Compound & Space group & Theory & Remark & Total spin moment [μB/formula unit] \\
\hline
CN2S2Cl2 & Fmm2 & r²SCAN+D4 & - & 0.00 \\
rhombohedral Pt₂Te₃ & R3̄, rhombohedral & r2SCAN & - & 0.00 \\
hexagonal FeNi₉ & P6̄m2, hexagonal & PBE & another spin order may be lower & 8.14 \\
orthorhombic Mn₅Ge₂Si & Cmcm, orthorhombic & r2SCAN & - & 14.75 \\